DFT results

1. Cu2Au2Sb in P4/mbm, No. 127: r2SCAN modulus of the antimony nuclear quadrupole coupling e²Qq/h 160 MHz, frequency of the uppermost Sb NQR line 48.0 MHz
2. CoMnCr4S8 in F-43m: HSE06 theoretical smallest direct gap 2.31 eV
3. CaPb2S3 in Immm, No. 71: r2SCAN+rVV10 energy above the ground-state hull 15 meV atom⁻¹, cohesive energy 4.20 eV per atom, calculated density 6.04 g/cm³, DFT+SOC formation energy -1.178 eV per atom
4. CaLaB5O10 in P21/c: HSE06 theoretical band-gap energy 7.3 eV
5. YNiCuSn2 in I-4m2: r2SCAN unscreened Drude plasma energy 5.20 eV, unscreened plasma energy (minimum over polarisation directions) 4.69 eV, lowest-energy plasmon 14.01 eV, percentage of solar radiation absorbed by an opaque slab 46 %, luminous transmittance of a 10 nm thick film 30 %, spectral width of the hyperbolic regime 0.00 eV
6. MgCdZn2Se2S2 in C2, No. 5: MACE-MPA-0 (machine-learned potential) lowest optical phonon frequency at Γ (imaginary shown as negative) 62.64 cm⁻¹
7. Ti5ZnIn2 in I4/mmm: r2SCAN average partial charge on titanium by Bader partitioning 0.62 e, average partial charge on zinc by Bader partitioning -1.45 e, average partial charge on indium by Bader partitioning -0.83 e
8. Ba2AuAs2 in C2/m: r2SCAN+rVV10 barium 5d density of states at the Fermi energy per eV per barium atom 0.027, gold 5d density of states at the Fermi energy per eV per gold atom 0.013, arsenic 4s density of states at the Fermi energy per eV per arsenic atom 0.009, arsenic 4p density of states at the Fermi energy per eV per arsenic atom 0.041